compound & symmetry & system & method & remark & result \\
\hline
Cs$_{4}$SiTe$_{4}$ & P$\bar{4}$3n & - & SCAN & - & calculated direct gap E$_{g}$^dir 2.29 eV \\
GaNi$_{2}$Ru & P4/mmm & on the lattice of FeNi2Ga & r²SCAN & doubtful & magnetic moment 0.50 μB/atom \\
GaIn$_{3}$N$_{5}$Y & R3m & - & r²SCAN & - & formation energy per atom -0.44 eV atom⁻¹ \\
B$_{2}$Ru$_{5}$SbSc$_{2}$ & P4/mbm & - & r²SCAN & - & scandium 3d occupation number per atom 1.7; band center ε_3d − E$_{F}$ of occupied Sc states -2.09 eV; ruthenium 4d occupation number per atom 7.4; band center ε_4d − E$_{F}$ of occupied Ru states -2.36 eV; boron 2p occupation number per atom 2.4; band center ε_2p − E$_{F}$ of occupied B states -3.83 eV \\
AgPSr & P6$_{3}$/mmc & silicon incorporated on the phosphorus sublattice, in the growth that favours it most & r2SCAN with HSE06 band edges & - & formation energy (E$_{F}$ = E$_{g}$/2) -0.05 eV \\
AlCo$_{3}$Mn$_{2}$ & P$\bar{3}$m1 & double counting: fixed, bands: pbesol, kelvin: 600 & PBEsol+DMFT at 600 K with a fixed double counting & - & magnetic-ion PDOS normalized to the total DOS at the poorer DMFT gap edge (0 when the gap is absent or determined by a wide band) 0.00 % \\
CsRbS$_{2}$SnTe & C2/m & - & HSE06 & - & calculated bandgap 2.55 eV \\
SrMg2Rh2 & I4/mmm & Ca substituting for Mg, 5.56% Ca & r²SCAN & - & a 4.361 Å; cell parameter along the c axis 11.16 Å; mean dopant–neighbour distance over the 4 closest atoms 2.773 Å; change in average atomic volume 1.147 % \\